r2SCAN+U gives IrCrFeO6 (P-31c) a vibrational Helmholtz free energy at 50 K of 70 meV/atom, a vibrational Helmholtz free energy at 100 K of 69 meV/atom, a vibrational Helmholtz free energy at 200 K of 62 meV/atom, a vibrational Helmholtz free energy at 298 K of 48 meV/atom, a vibrational Helmholtz free energy at 600 K of -31 meV/atom and a vibrational Helmholtz free energy at 1000 K of -191 meV/atom. r2SCAN+rVV10 predicts that Ca5Te4Se (Immm) has a vibrational Helmholtz free energy at 50 K of 24 meV/atom, a vibrational Helmholtz free energy at 100 K of 18 meV/atom, a vibrational Helmholtz free energy at 200 K of -6 meV/atom, a vibrational Helmholtz free energy at 298 K of -41 meV/atom, a vibrational Helmholtz free energy at 600 K of -193 meV/atom and a vibrational Helmholtz free energy at 1000 K of -454 meV/atom. r2SCAN+rVV10 predicts that BaP3 (P2_1/c) has a vibrational Helmholtz free energy at 50 K of 40 meV/atom, a vibrational Helmholtz free energy at 100 K of 36 meV/atom, a vibrational Helmholtz free energy at 200 K of 19 meV/atom, a vibrational Helmholtz free energy at 298 K of -9 meV/atom, a vibrational Helmholtz free energy at 600 K of -134 meV/atom and a vibrational Helmholtz free energy at 1000 K of -359 meV/atom. r2SCAN meta-GGA predicts that Cu2ScO4 (I41/a) has a vibrational Helmholtz free energy at 50 K of 68 meV/atom, a vibrational Helmholtz free energy at 100 K of 67 meV/atom, a vibrational Helmholtz free energy at 200 K of 60 meV/atom, a vibrational Helmholtz free energy at 298 K of 46 meV/atom, a vibrational Helmholtz free energy at 600 K of -33 meV/atom and a vibrational Helmholtz free energy at 1000 K of -194 meV/atom. r2SCAN meta-GGA gives CoCu4Ge2S7 (C2) a vibrational Helmholtz free energy at 50 K of 39 meV/atom, a vibrational Helmholtz free energy at 100 K of 36 meV/atom, a vibrational Helmholtz free energy at 200 K of 20 meV/atom, a vibrational Helmholtz free energy at 298 K of -6 meV/atom, a vibrational Helmholtz free energy at 600 K of -127 meV/atom and a vibrational Helmholtz free energy at 1000 K of -345 meV/atom. r2SCAN+rVV10 predicts that CaI2·2H2O (C2/m) has a vibrational Helmholtz free energy at 50 K of 151 meV/atom, a vibrational Helmholtz free energy at 100 K of 146 meV/atom, a vibrational Helmholtz free energy at 200 K of 129 meV/atom, a vibrational Helmholtz free energy at 298 K of 104 meV/atom, a vibrational Helmholtz free energy at 600 K of -4 meV/atom and a vibrational Helmholtz free energy at 1000 K of -194 meV/atom. r2SCAN+rVV10 gives Tl2GeS3 (P-1) a vibrational Helmholtz free energy at 50 K of 26 meV/atom, a vibrational Helmholtz free energy at 100 K of 18 meV/atom, a vibrational Helmholtz free energy at 200 K of -11 meV/atom, a vibrational Helmholtz free energy at 298 K of -51 meV/atom, a vibrational Helmholtz free energy at 600 K of -215 meV/atom and a vibrational Helmholtz free energy at 1000 K of -491 meV/atom. r2SCAN+rVV10 gives ZnIn2Te3S (P1) a vibrational Helmholtz free energy at 50 K of 23 meV/atom, a vibrational Helmholtz free energy at 100 K of 16 meV/atom, a vibrational Helmholtz free energy at 200 K of -10 meV/atom, a vibrational Helmholtz free energy at 298 K of -48 meV/atom, a vibrational Helmholtz free energy at 600 K of -207 meV/atom and a vibrational Helmholtz free energy at 1000 K of -479 meV/atom.